When Mg2AgAu5 [Pbam] is calculated with r2SCAN meta-GGA, the conventional cell volume is 277.0 Å³, the number of atoms in the cell is 16 and the volume per atom is 17.31 Å³.
When MnCo [Pm-3m] is calculated with r2SCAN meta-GGA, the conventional cell volume (Z = 1) is 22.92 Å³.
We ran BLYP on Ti2WP2 [P4/mbm] and found that its conventional cell volume is 150.3 Å³ and its number of atoms in the cell is 10.
We ran r2SCAN meta-GGA on C15 LaIr2 and found that its conventional cell volume (24 atoms) is 457.8 Å³.
When SrNi2Sb2 [I4/mmm] is calculated with r2SCAN meta-GGA, the conventional cell volume (10 atoms) is 212.7 Å³ and the volume per atom is 21.27 Å³.
We ran DFT (PBEsol) on HfTaMn2 [P4/mmm] and found that its conventional cell volume is 57.73 Å³, its number of formula units Z is 1 and its volume per atom is 14.43 Å³.
We ran DFT (PBEsol) on Cd3Se2Te [P63mc] and found that its conventional cell volume (12 atoms) is 362.7 Å³.
We ran r2SCAN meta-GGA on HgSi2O4 [F-43m] and found that its conventional cell volume (Z = 4) is 420.6 Å³ and its volume per atom is 15.02 Å³.
We ran DFT-LDA on CuHg2GaTe3S [Cm] and found that its conventional cell volume is 440.5 Å³ and its number of formula units Z is 2.
We ran DFT (PBEsol) on Ir2CdGa [Cmmm] and found that its conventional cell volume (8 atoms) is 119.7 Å³.
When In2S3 [R-3c] is calculated with r2SCAN+rVV10, the conventional cell volume (hexagonal axes, 30 atoms) is 661.8 Å³.
When Ti2Ru3Ga [P4/mmm] is calculated with DFT (PBEsol), the conventional cell volume (6 atoms) is 83.18 Å³.
When Ga3PAs2 [Imm2] is calculated with PET-OMat-S (machine-learned potential), the conventional cell volume is 273.4 Å³, the number of formula units Z is 2 and the volume per atom is 22.78 Å³.
We ran HSE06 hybrid DFT on Na2TiWO6 [R3] and found that its conventional cell volume (hexagonal axes, 30 atoms) is 337.2 Å³.
We ran DFT (PBEsol) on SnGe5S6 [Pm] and found that its conventional cell volume (Z = 1) is 243.4 Å³.
We ran HSE06+D3 on CeRu4Sb12 [Im-3] and found that its conventional cell volume (34 atoms) is 761.6 Å³.
We ran r2SCAN+SOC on Lu4SnC2Sb [P-6m2] and found that its conventional cell volume (Z = 1) is 162.1 Å³.
When Rb2LiSi4As5Te2 [Cmc21] is calculated with DFT-LDA, the conventional cell volume is 1474 Å³ and the number of formula units Z is 4.
When VPd2Zn [P4/mmm] is calculated with mBEEF, the conventional cell volume is 55.51 Å³, the number of formula units Z is 1 and the volume per atom is 13.88 Å³.
We ran r2SCAN meta-GGA on Au3AlO4 [P-1] and found that its conventional cell volume is 310.6 Å³ and its number of formula units Z is 3.
When Nowotny–Juza LiZnAs is calculated with PET-OMat-S (machine-learned potential), the conventional cell volume is 212.2 Å³, the number of formula units Z is 4 and the volume per atom is 17.68 Å³.
We ran SevenNet-l3i5 (machine-learned potential) on CsCl-type CdAg and found that its conventional cell volume is 39.18 Å³ and its number of formula units Z is 1.
We ran HSE06 hybrid DFT on SnGe3RuP4 [P1] and found that its conventional cell volume (Z = 1) is 169.7 Å³ and its volume per atom is 18.86 Å³.
We ran r2SCAN meta-GGA on MoCoSi [Pnma] and found that its conventional cell volume (12 atoms) is 148.5 Å³ and its volume per atom is 12.37 Å³.
We ran r2SCAN meta-GGA on hexagonal close-packed Zr and found that its conventional cell volume (2 atoms) is 47.03 Å³.
When Pd2Si [Fm-3m] is calculated with DFT (PBE), the conventional cell volume is 188.8 Å³ and the number of atoms in the cell is 12.
We ran PET-MAD-S 1.6 (machine-learned potential) on Au3La [Fm-3m] and found that its conventional cell volume (16 atoms) is 354.6 Å³ and its volume per atom is 22.16 Å³.
We ran r2SCAN meta-GGA on Ag4Mg5Al [P4/mmm] and found that its conventional cell volume is 182.3 Å³ and its number of formula units Z is 1.
We ran DFT-LDA on Ba [Im-3m] and found that its conventional cell volume is 99.43 Å³ and its number of atoms in the cell is 2.
When ordered MgSn0.5Si0.5P2 [I-4] is calculated with HSE06 hybrid DFT, the conventional cell volume is 365.1 Å³ and the number of atoms in the cell is 16.
We ran DFT (PBEsol) on ordered Zr0.5Ti0.5O2 [Pc] and found that its conventional cell volume (12 atoms) is 130.2 Å³.
When Zn2MgAl2 [I4/mmm] is calculated with MS-B86bl, the conventional cell volume is 177.9 Å³ and the number of atoms in the cell is 10.